{"formula": "YMgZn17", "sg": "R3m", "xc": "r2SCAN", "C11 [GPa]": 152, "C12 [GPa]": 58.3, "C13 [GPa]": 54.5, "C33 [GPa]": 141, "C44 [GPa]": 45.7, "C14 [GPa]": 2.2}
{"formula": "Mn4Si7", "sg": "P-4c2", "xc": "r2SCAN", "F_vib(50 K) [meV per atom]": 59, "F_vib(100 K) [meV per atom]": 58, "F_vib(200 K) [meV per atom]": 50, "F_vib(298 K) [meV per atom]": 35, "F_vib(600 K) [meV per atom]": -51, "F_vib(1000 K) [meV per atom]": -222}
{"formula": "h-BN", "sg": "P63/mmc", "case": "Al on B's site next to B on N's site", "xc": "HSE06", "remark": "Al_B–B_N(+3) may not be converged", "(3+/2+) triple donor level above the valence band [eV]": 0.63, "(3+/2+) triple donor level below the conduction band [eV]": 4.92}
{"formula": "Ra2OAtF", "sg": "C2/m", "xc": "r2SCAN+rVV10 shifted to the HSE06 gap", "direct absorption edge (α = 1 μm⁻¹) [eV]": 3.82, "calculated offset of the absorption onset above the band gap [eV]": 0.37, "direct absorption edge (α = 10 μm⁻¹) [eV]": 4.91, "direct absorption coefficient at 589 nm [per μm]": 0.00, "ideal solar cell efficiency for a 0.5 μm thick absorber with direct absorption only [%]": 0.3}
{"formula": "Pd2InF8", "sg": "C2/m", "xc": "rVV10", "heat of formation [eV/atom]": -1.74}
{"formula": "defect chalcopyrite ZnGa2S4", "sg": "I-4", "case": "sulfur-on-gallium antisite (SGa), site 2c at 0 0.5 0.25", "xc": "r2SCAN with HSE06 band edges", "remark": "further charges may be stable", "number of unpaired electrons in the +3 charge state": 0.00, "number of unpaired electrons in the +2 charge state": 1, "number of unpaired electrons in the +1 charge state": 0.00, "number of unpaired electrons in the 0 charge state": 1, "number of unpaired electrons in the -1 charge state": 0.00, "number of unpaired electrons in the -2 charge state": 1}
{"formula": "Fe2NbTe3", "sg": "P21/m", "xc": "r2SCAN+rVV10", "electric field gradient Vzz at Nb [×10²¹ V/m²]": -6.39, "ηQ(Nb)": 0.09, "Nb NQCC (absolute value) [MHz]": 49.5, "highest NQR transition frequency for Nb [MHz]": 8.24}
{"formula": "GaAs(001) covered by Hf5Si3", "xc": "r2SCAN", "γ_int [J m⁻²]": 0.44}
{"formula": "Mg2Cr3TiS8", "sg": "R-3m", "xc": "r2SCAN", "electric field gradient Vzz at Mg [×10²¹ V/m²]": -0.027, "ηQ(Mg)": 0.00, "Mg NQCC (absolute value) [MHz]": 0.132, "highest NQR transition frequency for Mg [MHz]": 0.040, "electric field gradient Vzz at Cr [×10²¹ V/m²]": -0.78, "ηQ(Cr)": 0.47}
{"formula": "Y7Fe4C9", "sg": "C2/m", "xc": "r2SCAN", "ρ × λ (worst axis) [×10⁻¹⁶ Ω m²]": 215}
{"formula": "Ir2VIn", "sg": "P4/mmm", "xc": "r2SCAN", "electric field gradient Vzz at V [×10²¹ V/m²]": -1.43, "ηQ(V)": 0.67, "V NQCC (absolute value) [MHz]": 1.80, "highest NQR transition frequency for V [MHz]": 0.367, "electric field gradient Vzz at In [×10²¹ V/m²]": -5.49, "ηQ(In)": 0.11}
{"formula": "Ca3GaAs3", "sg": "Pnma", "case": "(102) surface", "xc": "r2SCAN", "surface energy γ [J m⁻²]": 0.75}
{"formula": "IrO2", "sg": "P4_2/mnm", "xc": "SCAN", "μ_spin(Ir) [μB]": 0.23}
{"formula": "CuAmO2", "sg": "P6_3/mmc", "xc": "r2SCAN+U", "calculated Eg [eV]": 0.58}
{"formula": "NbN(10-10) [P-6m2]/Bi2Se3(0001) [R-3m] Schottky contact", "xc": "r2SCAN+rVV10 with HSE06 band edges", "remark": "this method failed a lab check: a barrier's change between two metals on one substrate", "ΦBp [eV]": 0.223}
{"formula": "Cd2SnSiAs4", "sg": "I-4", "case": "silicon-on-tin antisite (SiSn), in the growth that favours it most", "xc": "r2SCAN+rVV10 with HSE06 band edges", "defect formation enthalpy with the Fermi energy at midgap [eV]": 0.13}
{"formula": "GdCrSeO6", "sg": "P-31c", "xc": "r2SCAN+U", "ab-plane effective electron mass [m_e]": 2.5, "effective electron mass in the c direction [m_e]": 1.5}
{"formula": "TiWMoAl", "sg": "F-43m", "case": "neutral missing tungsten atom (VW), 32-atom cell, from the pure elements", "xc": "HSE06", "remark": "doubtful: it includes the strain energy of another functional's geometry", "ΔEf [eV]": 1.62}
{"formula": "Lu4Zr3O12", "sg": "P-1", "xc": "r2SCAN", "F_vib(50 K) [meV per atom]": 63, "F_vib(100 K) [meV per atom]": 61, "F_vib(200 K) [meV per atom]": 51, "F_vib(298 K) [meV per atom]": 34, "F_vib(600 K) [meV per atom]": -56, "F_vib(1000 K) [meV per atom]": -231}
{"formula": "Cd5S4Se", "sg": "I4/m", "xc": "r2SCAN", "cell volume per atom [Å3/atom]": 20.9}
{"formula": "Ge3As2P", "sg": "C2/m", "xc": "r2SCAN + spin-orbit coupling", "remark": "The undoped crystal's own electrons and holes change the coefficient by 10 μV/K or more up to 10¹⁸ per cm³ at 600 K and up to 10¹⁹ at 900 K, and the second set's often at heavier doping and lower temperature too. Those values hang on the gap, and on giving electrons and holes the same relaxation time. r2SCAN usually makes a gap too narrow. HSE06 gives these bands a gap of 0.98 eV", "Seebeck coefficient α (undoped, direction of maximum σ, T = 600 K) [μV K⁻¹]": 382, "Seebeck coefficient α (undoped, direction of maximum σ, T = 900 K) [μV K⁻¹]": 243, "undoped Seebeck coefficient along the second-best conducting direction at 600 K [μV K⁻¹]": -192, "undoped Seebeck coefficient along the second-best conducting direction at 900 K [μV K⁻¹]": -142, "600 K undoped thermopower along the axis of third-highest σ [μV K⁻¹]": -691, "900 K undoped thermopower along the axis of third-highest σ [μV K⁻¹]": -544}
{"formula": "La2PdZn7", "sg": "P-4m2", "xc": "r2SCAN", "PDOS(EF) of lanthanum 5d orbitals per eV per atom of La": 1.51, "PDOS(EF) of lanthanum 4f orbitals per eV per atom of La": 0.12, "PDOS(EF) of palladium 4d orbitals per eV per atom of Pd": 0.20, "PDOS(EF) of zinc 3d orbitals per eV per atom of Zn": 0.011}
{"formula": "Rb3YBi2S6", "sg": "C2/m", "xc": "r2SCAN + spin-orbit coupling", "r2SCAN gap with SOC [eV]": 1.84}
{"formula": "CaAl2Si2-type BaMg2As2", "sg": "P-3m1", "case": "Ba on Mg's site, in the growth that favours it most", "xc": "r2SCAN+rVV10 with HSE06 band edges", "defect formation enthalpy with the Fermi energy at midgap [eV]": 1.70}
{"formula": "Hg3Zn5S6Te2", "sg": "P3m1", "xc": "r2SCAN", "modulus of rigidity (Hill average) [GPa]": 22.54, "E_Hill [GPa]": 60.17, "C11 [GPa]": 89.95, "C12 [GPa]": 45.86, "C13 [GPa]": 40.38, "C33 [GPa]": 115.9}
{"formula": "Nb4N5", "sg": "I4/m", "case": "-0.75% uniaxial strain along [100]", "xc": "MACE-MPA-0 (machine-learned potential)", "energy difference ΔE with respect to the unstrained lattice [meV per atom]": 0.588, "uniaxial normal stress (compression negative) [GPa]": -2.195}
{"formula": "Y6GeSe4", "sg": "Cmcm", "xc": "r2SCAN+rVV10", "density of electronic states at εF [per eV per atom]": 0.53}
{"formula": "BaYCuSeS2", "sg": "Cmcm", "case": "valence-band holes", "xc": "HSE06 + spin-orbit coupling", "(PF/τ)_max (300 K, abs(S) ≥ 100 μV/K) [×10¹⁰ W/(m K² s)]": 6.6}
{"formula": "Bi3O2S3", "sg": "I4/mmm", "xc": "r2SCAN + spin-orbit coupling", "remark": "The undoped crystal's own electrons and holes change the coefficient by 10 μV/K or more up to 10¹⁹ per cm³ at 300 K, up to 10²⁰ at 600 K and up to 10²¹ at 900 K, and the second set's often at heavier doping and lower temperature too. Those values, of which some even have their sign reversed, hang on the gap, and on giving electrons and holes the same relaxation time. r2SCAN usually makes a gap too narrow. HSE06 gives these bands a gap of 0.36 eV", "undoped electrical conductivity over relaxation time along the a axis at 300 K [×10¹⁸ per Ω m s]": 1.3, "undoped electrical conductivity over relaxation time along the a axis at 600 K [×10¹⁸ per Ω m s]": 7.4, "undoped electrical conductivity over relaxation time along the a axis at 900 K [×10¹⁸ per Ω m s]": 15}
{"formula": "Ti2Al", "sg": "P6_3/mmc", "case": "on the lattice of Ti2Sn", "xc": "HSE06", "density of electronic states g(E) within roughly 0.2 eV on either side of the Fermi level [states/eV per atom]": 0.679}
{"formula": "CsGeO6I", "sg": "P312", "xc": "SevenNet-0 (machine-learned potential)", "min. optical phonon freq. at Γ (imag. as negative) [cm^-1]": 47.49}
{"formula": "Cu2MgCl4", "sg": "Aem2", "case": "at 2 GPa", "xc": "r2SCAN0", "calculated Eg [eV]": 3.97}